First-principles data

Y3Co7B2 in P63/mmc by r2SCAN meta-GGA => ΔE_hull 91 meV per atom, cohesive energy Ec 5.03 eV per atom, D(EF) 0.57 per eV per atom, bare Sommerfeld coefficient 16.1 mJ/(mol K²), density 7.36 g/cm3
Pt4AgAu4 in I4/mmm by r2SCAN meta-GGA => ΔE_hull 43 meV per atom, cohesive energy Ec 4.35 eV per atom, D(EF) 0.58 per eV per atom, bare Sommerfeld coefficient 12.42 mJ/(mol K²), density 18.86 g/cm3, formation energy with SOC 0.011 eV per atom
La2AgAu in P21/m by r2SCAN meta-GGA => ΔE_hull 0.0 meV per atom, cohesive energy Ec 4.12 eV per atom, D(EF) 0.68 per eV per atom, bare Sommerfeld coefficient 6.44 mJ/(mol K²), density 8.58 g/cm3, formation energy with SOC -0.601 eV per atom
double perovskite CaSr₂TeO₆ by r2SCAN meta-GGA => constant-volume heat capacity at 50 K 37 J/(mol K), constant-volume heat capacity at 100 K 92 J/(mol K), constant-volume heat capacity at 200 K 162 J/(mol K), constant-volume heat capacity at 298 K 197 J/(mol K), constant-volume heat capacity at 600 K 233 J/(mol K), constant-volume heat capacity at 1000 K 243 J/(mol K)